First-principles data

According to rev-vdW-DF2, Ge<sub>3</sub>Si<sub>3</sub>N<sub>8</sub> (P-6, hexagonal) has a cell volume V of 162.3 Å³ and a number of formula units Z of 1. According to r²SCAN+rVV10, Na<sub>5</sub>InC<sub>12</sub>(BH<sub>4</sub>)<sub>2</sub> (P2<sub>1</sub>/m, monoclinic) has a cell volume V (Z = 2) of 649.0 Å³ and a volume per atom of 11.59 Å³. According to PBE+D3(BJ), B<sub>4</sub>N<sub>3</sub>P (Pmm2, orthorhombic) has a cell volume V (8 atoms) of 83.50 Å³. At the SevenNet-0 (machine-learned potential) level, MnBeSe<sub>2</sub> (I-42d, tetragonal) shows a cell volume V (Z = 4) of 333.5 Å³. According to r²SCAN, Ga<sub>4</sub>AsP<sub>2</sub>Bi (P-42m, tetragonal) has a cell volume V of 187.5 Å³ and a number of atoms in the cell of 8. At the PET-OMat-S (machine-learned potential) level, Ga2AlN3 (P3m1) shows a cell volume V of 136.5 Å³, a number of atoms in the cell of 12 and a volume per atom of 11.37 Å³. At the MS2 level, PGO (P3, trigonal) shows a cell volume V (Z = 3) of 973.6 Å³. At the vdW-DF-cx level, rock-salt indium(III) arsenide (Fm-3m, cubic) shows a cell volume V (8 atoms) of 186.0 Å³ and a volume per atom of 23.25 Å³. At the HSE06+D3(BJ) level, ZnTlF6 (P-1) shows a cell volume V of 116.9 Å³ and a number of formula units Z of 1. According to PBE, Au<sub>3</sub>V<sub>3</sub>Zr<sub>2</sub> (P6<sub>3</sub>/mcm, hexagonal) has a cell volume V (Z = 2) of 296.2 Å³. At the r²SCAN level, Ir<sub>5</sub>CoNb<sub>2</sub> (I4/mmm, tetragonal) shows a cell volume V of 230.5 Å³, a number of atoms in the cell of 16 and a volume per atom of 14.41 Å³. According to r²SCAN, Nb<sub>3</sub>P<sub>2</sub>N<sub>2</sub> (P-6m2, hexagonal) has a cell volume V of 91.42 Å³, a number of formula units Z of 1 and a volume per atom of 13.06 Å³.